{"formula": "Mn₃Pt", "sg": "P4̄m2, no. 115", "xc": "r2SCAN meta-GGA", "net moment [μB/formula unit]": 0.00}
{"formula": "MnCo₃PbSi₃", "sg": "R3, no. 146", "xc": "DFT-LDA", "remark": "another spin order may be lower", "total magnetization [μB per formula unit]": 1.92}
{"formula": "BiFeO3", "sg": "C2/m", "xc": "r2SCAN meta-GGA", "remark": "not the ground state", "magnetic moment per formula unit [μB]": 5.00}
{"formula": "BaLa2Cu2O6", "sg": "I4/mmm", "xc": "r2SCAN meta-GGA", "magnetic moment per formula unit [μB]": 0.00}
{"formula": "CaCu3Ni4V16O48", "sg": "C2", "xc": "HSE06 hybrid DFT", "remark": "the magnetic order is undecided", "total magnetization [μB per formula unit]": 11.00}
{"formula": "Rb₃AgNp₂S₆", "sg": "C2/m, no. 12", "xc": "r2SCAN+rVV10", "net magnetic moment [μB/formula unit]": 0.00}
{"formula": "NaGa₂", "sg": "P6/mmm, no. 191", "xc": "r2SCAN meta-GGA", "total spin moment [μB/formula unit]": 0.00}
{"formula": "ThPt₂Sn₂", "sg": "P4/nmm, no. 129", "xc": "r2SCAN meta-GGA", "total magnetic moment [μB/formula unit]": 0.00}
{"formula": "MnPt12Sn3", "sg": "P4/mmm", "xc": "r2SCAN meta-GGA", "magnetic moment [μB/formula unit]": 5.16}
{"formula": "HgCdO₂", "sg": "C2/m, no. 12", "xc": "r2SCAN meta-GGA", "total magnetic moment per formula unit [μB]": 0.00}
{"formula": "Fe7Co3PdNi3", "sg": "P4mm", "xc": "r2SCAN meta-GGA", "remark": "doubtful: it relaxed to a cell whose proportions differ from the given one's by over 8%; another spin order may be lower", "total magnetic moment per formula unit [μB]": 29.08}
{"formula": "KAlTaO₃F₃", "sg": "Ima2, no. 46", "xc": "r2SCAN meta-GGA", "magnetic moment per formula unit [μB]": 0.00}
{"formula": "Sb₂SiS₆", "sg": "C2, no. 5", "xc": "r2SCAN+rVV10", "magnetic moment per formula unit [μB]": 0.00}
{"formula": "Mn₂OSe", "sg": "R3̄m, no. 166", "xc": "PBE+U", "remark": "another spin order may be lower", "total magnetic moment per formula unit [μB]": 9.81}
{"formula": "Mg5TeSe3S", "sg": "P1", "xc": "r2SCAN meta-GGA", "net magnetic moment [μB/formula unit]": 0.00}
{"formula": "Zr36IrAl17C18", "sg": "Amm2", "xc": "r2SCAN meta-GGA", "total spin moment [μB per formula unit]": 0.00}
{"formula": "GaAl₄As₅", "sg": "P2₁, no. 4", "xc": "r2SCAN+rVV10", "total spin moment per formula unit [μB]": 0.00}
{"formula": "HfMn₆Sn₄Ge₂", "sg": "P6/mmm, no. 191", "xc": "DFT (PBEsol)", "remark": "another spin order may be lower", "net magnetic moment [μB per formula unit]": 12.40}
{"formula": "BiSc3Te2", "sg": "P-3m1", "xc": "r2SCAN+rVV10", "magnetic moment [μB per formula unit]": 0.00}
{"formula": "Cu₂Ga₂Te₃S", "sg": "C2, no. 5", "xc": "r2SCAN+rVV10", "net magnetic moment [μB/formula unit]": 0.00}
{"formula": "Na₇Co₂O₆", "sg": "C2/c, no. 15", "xc": "vdW-DF3-opt2", "remark": "in its own antiferromagnetic order", "net moment [μB/formula unit]": 0.00}
{"formula": "Cu₂GaAlSe₂S₂", "sg": "C2, no. 5", "xc": "HSE06 hybrid DFT", "total spin moment [μB/formula unit]": 0.00}
{"formula": "Zr₅MnSb₃", "sg": "P6̄2m, no. 189", "xc": "r2SCAN meta-GGA", "magnetic moment [μB/formula unit]": 0.00}
{"formula": "MoAl₂SbO₈", "sg": "Cmmm, no. 65", "xc": "PBEsol+SOC", "remark": "not the ground state", "magnetic moment [μB per formula unit]": 1.00}
{"formula": "B2 MgDy", "xc": "DFT (PBEsol)", "remark": "other calculations of this phase find no net moment", "magnetic moment [μB per formula unit]": 4.80}
{"formula": "HoFe₂B₂", "sg": "I4/mmm, no. 139", "xc": "r2SCAN+rVV10", "remark": "4f moments left out", "total spin moment per formula unit [μB]": 3.14}
{"formula": "HfAuAl", "sg": "P6₃/mmc, no. 194", "xc": "r2SCAN+rVV10", "magnetic moment [μB per formula unit]": 0.00}
{"formula": "K₂ZnCoH₆", "sg": "P3̄m1, no. 164", "xc": "DFT (PBEsol)", "magnetic moment [μB/formula unit]": 0.41}
{"formula": "perovskite SmCrO₃", "xc": "DFT (PBE)", "remark": "4f moments left out", "magnetic moment per formula unit [μB]": 0.00}
{"formula": "Cd₃₁MoSe₃₂", "sg": "Pm3̄m, no. 221", "xc": "r2SCAN meta-GGA", "remark": "the magnetic order is undecided", "total spin moment per formula unit [μB]": 3.05}
{"formula": "Mg2Ti3Pt23", "sg": "Pmmm", "xc": "r2SCAN meta-GGA", "magnetic moment [μB/formula unit]": 0.00}
{"formula": "Mn3Cu2O5", "sg": "R-3m", "xc": "PBE+U", "remark": "another spin order may be lower", "total spin moment [μB/formula unit]": 13.0}